DFT results

DFT (r2SCAN) predicts that CdSb2O6 (P-31m) has a one-dimensional rms displacement of Cd atoms at 0 K of 0.038 angstrom, a one-dimensional rms displacement of Sb atoms at 0 K of 0.030 angstrom and a one-dimensional rms displacement of O atoms at 0 K of 0.054 angstrom.

r²SCAN+rVV10 gives In3Te4 (R-3m) a one-dimensional rms displacement of In atoms at 0 K of 0.046 angstrom and a one-dimensional rms displacement of Te atoms at 0 K of 0.043 angstrom.

DFT (r2SCAN) gives CaMg2 (P63/mmc) a one-dimensional rms displacement of Ca atoms at 0 K of 0.059 angstrom and a one-dimensional rms displacement of Mg atoms at 0 K of 0.066 angstrom.

DFT (r2SCAN) gives Pd4Zr2HfSb4 (I-42m, tetragonal) a one-dimensional rms displacement of Hf atoms at 0 K of 0.030 angstrom, a one-dimensional rms displacement of Zr atoms at 0 K of 0.035 angstrom, a one-dimensional rms displacement of Pd atoms at 0 K of 0.036 angstrom and a one-dimensional rms displacement of Sb atoms at 0 K of 0.035 angstrom.

r²SCAN+rVV10 gives Eu2RbBr5 (I4/mcm, tetragonal) a one-dimensional rms displacement of Rb atoms at 0 K of 0.057 angstrom, a one-dimensional rms displacement of Eu atoms at 0 K of 0.041 angstrom and a one-dimensional rms displacement of Br atoms at 0 K of 0.051 angstrom.

DFT (r2SCAN) gives ThRhGa (P-62m) a one-dimensional rms displacement of Th atoms at 0 K of 0.031 angstrom, a one-dimensional rms displacement of Rh atoms at 0 K of 0.040 angstrom and a one-dimensional rms displacement of Ga atoms at 0 K of 0.043 angstrom.

r²SCAN+rVV10 predicts that CuYTe2 (P3m1, trigonal) has a one-dimensional rms displacement of Y atoms at 0 K of 0.042 angstrom, a one-dimensional rms displacement of Cu atoms at 0 K of 0.052 angstrom and a one-dimensional rms displacement of Te atoms at 0 K of 0.038 angstrom.

DFT (r2SCAN) gives YScO4 (Cm, monoclinic) a one-dimensional rms displacement of Y atoms at 0 K of 0.033 angstrom, a one-dimensional rms displacement of Sc atoms at 0 K of 0.041 angstrom and a one-dimensional rms displacement of O atoms at 0 K of 0.054 angstrom.

r²SCAN+rVV10 gives BeSiSb2 (I-42d, tetragonal) a one-dimensional rms displacement of Be atoms at 0 K of 0.068 angstrom, a one-dimensional rms displacement of Si atoms at 0 K of 0.049 angstrom and a one-dimensional rms displacement of Sb atoms at 0 K of 0.037 angstrom.

r²SCAN+rVV10 gives wurtzite AlSb a one-dimensional rms displacement of Al atoms at 0 K of 0.054 angstrom and a one-dimensional rms displacement of Sb atoms at 0 K of 0.039 angstrom.

DFT (r2SCAN) gives AlTi2C MAX phase a one-dimensional rms displacement of Ti atoms at 0 K of 0.037 angstrom, a one-dimensional rms displacement of Al atoms at 0 K of 0.055 angstrom and a one-dimensional rms displacement of C atoms at 0 K of 0.051 angstrom.

DFT (r2SCAN) gives TiP-type ZrAs (P6_3/mmc, hexagonal) a one-dimensional rms displacement of Zr atoms at 0 K of 0.036 angstrom and a one-dimensional rms displacement of As atoms at 0 K of 0.037 angstrom.